Computed values

Within r²SCAN+rVV10, InSb2Te (space group P4/mmm) is found to have a bare intraband plasma frequency ħω_p of 8.01 eV, a smallest eigenvalue of the unscreened plasma frequency tensor of 7.76 eV, a first (lowest) plasmon energy of 14.71 eV, a −Re(ε)/Im(ε) at a wavelength of 633 nm of 0.73, a solar absorptivity of the opaque material of 24 % and a light transmittance τv of a 10 nm layer of 20 %. Within r²SCAN, Sc₅Pd₂Ga₅ (space group Immm) is found to have a worst-axis resistivity scaling figure of merit ρ0 × λ of 24.1 ×10⁻¹⁶ Ω m². Within r²SCAN, ScCuGa₂ (space group Cmcm) is found to have a shortest Cu–Ga bond length of 2.35 Å and a shortest Sc–Cu bond length of 2.91 Å. Within r²SCAN, YRuGa (space group P6̄2m) (on the lattice of ScRuGa) is found to have a DOS within ~0.2 eV of EF of 0.601 states/eV per atom. Th₄UO₁₀ (space group R3̄m) was studied in r²SCAN+U, where its energy above the convex hull equals 8 meV/atom and its calculated density equals 10.15 g/cm³. Within r²SCAN, TiMn₅Rh₆ (space group Cmmm) is found to have a Drude plasma energy ħΩ_p of 3.99 eV, a root-mean-square Fermi velocity of 3.94 ×10⁵ m/s, a ρ·λ of 14.5 ×10⁻¹⁶ Ω m², a min. plasma freq. of 3.96 eV, a largest principal plasma frequency of 4.04 eV and a product of resistivity and electron mean free path along the most favourable axis of 14.2 ×10⁻¹⁶ Ω m². Within PBEsol+D3(BJ), zinc sulphide (ZnS) (space group P4₂/mnm) is found to have an E_form of -0.80 eV atom⁻¹. As measured, ZnS (sphalerite, F-43m) has a formation enthalpy of -205.98 kJ/mol (298.15 K). Within r²SCAN, Sm₃SbO₃ (space group C2/m) is found to have a bulk modulus B of 101 GPa. Ba3Ag2Bi4 (space group C2/m) was studied in r²SCAN+rVV10, where its E_form equals -0.73 eV atom⁻¹. Ti on Si's site in CaTiSiO5 (space group C2/c) was studied in r²SCAN with HSE06 band edges, where its number of unpaired electrons (q = +4) equals 2, its number of unpaired electrons (q = +1) equals 1 and its number of unpaired electrons (q = 0) equals 0.00. Within r²SCAN+rVV10, NdSi₃O (space group P3̄m1) is found to have a volume of 19.5 Å^3/atom. Within r²SCAN+rVV10, Ba2ZnAsP (space group Pmmn) is found to have an energy above the convex hull of 33 meV/atom, a cohesive energy of the solid of 3.66 eV atom⁻¹ and a calculated density of 5.02 g/cm³. Within r²SCAN, ScMgCu₂Ga₂ (space group P3̄m1) is found to have a worst-axis resistivity scaling figure of merit ρ0 × λ of 13.2 ×10⁻¹⁶ Ω m². wurtzstannite Cu₂MnGeS₄ was studied in r²SCAN, where its bulk modulus B equals 77 GPa. Within r²SCAN, YPdZn (space group P6̄2m) is found to have an interband ε2 at 3 eV of 9.5 and an interband ε2 at 5 eV of 6.4. Within r²SCAN, SmSnF7 (space group P21/c) (at 300 K) is found to have a lattice thermal conductivity κL of 2.2 W/m·K, a lattice contribution to thermal conductivity in the isotopically pure limit of 2.2 W/m·K, a polycrystalline lattice thermal conductivity (100 nm grain size) of 1.8 W/m·K, a lattice thermal diffusivity of 0.95 mm²/s, a volumetric heat capacity at constant volume of 2.30 MJ/(m³ K) and a Cv-weighted anharmonic phonon linewidth as % of frequency of 3.1. KYTeS (space group R3m) was studied in r²SCAN+rVV10 shifted to the HSE06 gap, where its zero-frequency electronic refractive index equals 2.36, its electronic dielectric constant equals 5.59, its real refractive index (589 nm) equals 2.58, its long-wavelength refractive-index anisotropy equals 0.144, its 589 nm birefringence equals 0.260 and its direct absorption onset at α = 1 μm⁻¹ equals 2.94 eV. Within r²SCAN, Mo₃Ni₃C (space group Fd3̄m) is found to have a shortest Mo–C bond length of 2.13 Å and a shortest Ni–Ni distance of 2.38 Å. Within HSE06, Sc₂GeTe₄ (space group R3̄m) is found to have a volume of 30.1 Å^3/atom. MoB₂O₆ (space group Ibam) was studied in r²SCAN, where its shear modulus G equals 32.6 GPa, its tensile modulus equals 83.3 GPa, its Poisson's ratio equals 0.28, its calculated density equals 3.54 g/cm³, its inverse volume compressibility equals 60.6 GPa and its elastic anisotropy (universal index) equals 1.9. Pb₃Ga₃SbSi₂O₁₄ (space group P321) was studied in r²SCAN, where its percentage change in lattice constant a for a volume change of 1% equals 0.38 and its Δc/c (%) per 1% ΔV/V equals 0.24. Within r²SCAN, Gd₃Pd₂ (space group P2₁/c) is found to have an average QTAIM charge of Gd of 1.14 e and an average QTAIM charge of Pd of -1.71 e. A B-on-C substitution (BC) in silicon carbide (SiC) (space group P3m1) (site 1b at 1/3 2/3 0.35) was studied in r²SCAN with HSE06 band edges (remark: further charges may be stable), where its ZPL energy for electron capture by the 0 charge state equals 1.68 eV, its Franck-Condon shift dFC for capture of an electron by a center of charge 0 equals 0.24 eV, its average vibrational quantum for electron capture by a centre of charge 0 equals 90 meV, its lower bound on the Huang–Rhys factor S for electron capture in charge state 0 equals 2.7, its classical NMP barrier (e⁻ capture, initial charge state 0) equals 2.11 eV and its Eem (radiative e⁻ capture, initial charge 0) equals 1.44 eV. NbCuGe (space group Pnma) was studied in r²SCAN, where its shortest Cu–Ge bond length equals 2.39 Å and its shortest Nb–Ge bond length equals 2.69 Å. Within r²SCAN, WSi₂(110)/Si(001) interface with Ti substituted for W (1.12×10¹⁴ per cm²) (remark: another sort of site lies lower; an idealized interface; this method failed its lab check) is found to have an energy of an interstitial in bulk Si relative to the main interface site of 2.57 eV, an interstitial site energy at the interface, referenced to the main interface site of -0.48 eV, an energy at the Si site in the second atomic layer of WSi₂ relative to the main interface site of -0.43 eV, an energy at the W site in the second atomic layer of WSi₂ relative to the main interface site of 0.00 eV and an energy change on moving the impurity from the main interface site to the W site in the bulk of WSi₂ of 0.12 eV. An atomically thin sheet of PtSnMoS₆ (space group P312) (3 layers) was studied in rVV10, where its cleaving energy equals 0.36 J/m2. Within r²SCAN, Sc₈RuAg₂ (space group C2/m) is found to have an E_form of -0.17 eV atom⁻¹. TaFeIrGa (space group F-43m) was studied in r²SCAN+SOC, where its magnetic anisotropy constant K equals -3.47 MJ/m³ and its magnetocrystalline anisotropy energy equals -1.2 meV per magnetic atom. Within r²SCAN, Sr3Sc2O6 (space group I4/mmm) is found to have a shear modulus G of 55 GPa and a tensile modulus of 141 GPa. Ba₂SrCl₆ (space group P6̄2m) was studied in PBEsol, where its volume equals 26.7 Å^3/atom. SrNi₄Sn₂ (space group I4/mcm) was studied in r²SCAN, where its shortest Ni–Ni distance equals 2.49 Å, its shortest Ni–Sn bond length equals 2.59 Å and its shortest Sr–Ni bond length equals 3.13 Å. Within r²SCAN+rVV10, Fm-3m Ag(111) on F-43m GaP(110), fit 3 is found to have a shortest nearest-neighbour distance across the interface of 2.44 Å and an interfacial dipole shift of -0.380 eV.